When orthorhombic AgF3Li2 (space group Immm) is calculated with r2SCAN, the cell volume V is 129.7 Å³ and the number of atoms in the cell is 12.

We ran r2SCAN+rVV10 on Na3Al3Sb4 (space group I-43d) and found that its cell volume V is 1006 Å³, its number of formula units Z is 4 and its volume per atom is 25.14 Å³.

We ran r2SCAN on YMgB5O10 (space group P21/c) and found that its cell volume V is 603.8 Å³, its number of atoms in the cell is 68 and its volume per atom is 8.880 Å³.

We ran r2SCAN on tetragonal CrIn (space group P4/nmm) (remark: not the ground state; doubtful) and found that its cell volume V (Z = 2) is 68.92 Å³ and its volume per atom is 17.23 Å³.

When W3MoSe6Te2 (space group Pm) is calculated with PBE+D3(BJ), the cell volume V is 252.1 Å³ and the number of atoms in the cell is 12.

When trigonal Cs2F6Pb (space group P-3m1) is calculated with PBEsol, the cell volume V (Z = 1) is 177.9 Å³.

We ran OFR2 on hexagonal GaInNiZr6 (space group P-6) and found that its cell volume V (9 atoms) is 182.8 Å³.

When monoclinic O9P2Sb2Tl2 (space group P2_1/c) is calculated with r2SCAN, the cell volume V (60 atoms) is 1088 Å³.

We ran SevenNet-0 (machine-learned potential) on trigonal Al2As3Ga2N (space group P3m1) and found that its cell volume V is 163.6 Å³ and its number of formula units Z is 1.

We ran r2SCAN+SOC on La2Sb (space group P4/nmm) and found that its cell volume V (6 atoms) is 200.7 Å³.

When trigonal CdSe (space group P3_121) is calculated with SOGGA, the cell volume V is 142.1 Å³ and the number of atoms in the cell is 6.

When Li5Te2Br (space group R3m) is calculated with HSEsol, the cell volume V (hexagonal axes) is 554.2 Å³ and the number of atoms in the cell is 24.

When trigonal HfIr2Sc2 (space group P-3m1) is calculated with HSE12s, the cell volume V (5 atoms) is 98.41 Å³ and the volume per atom is 19.68 Å³.

When rhombohedral Fe6Ge4Tb (space group R-3m) is calculated with r2SCAN, the cell volume V (hexagonal axes) is 467.9 Å³, the number of formula units Z is 3 and the volume per atom is 14.18 Å³.

When monoclinic Au8Pt3 (space group C2/m) is calculated with SevenNet-0 (machine-learned potential), the cell volume V (Z = 2) is 382.5 Å³.

We ran HSE06 on Ti2NbAu (space group P4/mmm) and found that its cell volume V is 67.84 Å³, its number of formula units Z is 1 and its volume per atom is 16.96 Å³.

When monoclinic C4Sc5Zr (space group C2/m) is calculated with r2SCAN, the cell volume V is 314.4 Å³ and the number of formula units Z is 2.

When orthorhombic CeSi (space group Cmcm) is calculated with r2SCAN, the cell volume V (8 atoms) is 195.9 Å³ and the volume per atom is 24.49 Å³.

We ran PBE on cubic Br6K2Te (space group Fm-3m) and found that its cell volume V (36 atoms) is 1315 Å³ and its volume per atom is 36.54 Å³.

When monoclinic Cu3Pd4Zr2 (space group C2/m) is calculated with r2SCAN, the cell volume V is 272.2 Å³ and the number of formula units Z is 2.

We ran r2SCAN on tetragonal Co2Sc3Zn (space group P4/mmm) (remark: doubtful) and found that its cell volume V (Z = 1) is 99.75 Å³ and its volume per atom is 16.62 Å³.

We ran PBEsol on tetragonal Mo5Nb4Ti (space group P4/mmm) and found that its cell volume V is 161.0 Å³ and its number of formula units Z is 1.

We ran r2SCAN on T2-Al2C2Mg and found that its cell volume V is 56.75 Å³ and its number of formula units Z is 1.

We ran r2SCANh on monoclinic Ba3Se9Ta2 (space group P2_1/c) and found that its cell volume V is 1639 Å³ and its number of formula units Z is 4.